First-principles data

- Au6AgMn (Amm2): r2SCAN absolute local spin moment on Mn including SOC 4.39 μ_B
- AgLaCa2Se4 (P2/m): r2SCAN+rVV10 electron effective mass 0.53 m_e
- Nb3TeI7 (P3m1): r2SCAN+rVV10 center-to-center distance between adjacent layers in the bulk 6.95 Å, minimum interlayer atom–atom distance 3.79 Å
- SrAs (P-62m), electrons: HSE06 with spin–orbit coupling maximum power factor divided by relaxation time at 300 K 10 ×10¹⁰ W/(m K² s), maximum power factor divided by relaxation time at 600 K 35 ×10¹⁰ W/(m K² s), maximum power factor divided by relaxation time at 900 K 66 ×10¹⁰ W/(m K² s)
- Na3Al2P2O8F3 (Cmc21): r2SCAN E_form -2.94 eV atom⁻¹
- Mg5SSeTe3 (R3m), +1.2% uniaxial strain along [1-100]: PBEsol volume per atom 29.6 Å3/atom
- Fe4Ni3Pt (Pmma): r2SCAN site-resolved magnetic moment (Pt) 0.34 μ_B
- In2IrRh (Pmmm): r2SCAN volume per atom 16.6 Å3/atom